Simulation summary

Bi(SeO3)Cl (Pnma) | r2SCAN | per-atom electron population of the occupied Cl(3p) states: 5.6 | DOS-weighted average of E − E_VBM over occupied Cl 3p states: -1.12 eV | per-atom electron population of the occupied O(2p) states: 4.9 | DOS-weighted average of E − E_VBM over occupied O 2p states: -2.63 eV
Sc4Ni3Zn (P4/mmm) | r2SCAN | per-atom electron population of the occupied Sc(3d) states: 2.0 | mean energy of the filled scandium 3d states measured from the Fermi level: -1.99 eV | per-atom electron population of the occupied Ni(3d) states: 8.9 | mean energy of the filled nickel 3d states measured from the Fermi level: -2.04 eV | per-atom electron population of the occupied Zn(3d) states: 9.9 | mean energy of the filled zinc 3d states measured from the Fermi level: -7.44 eV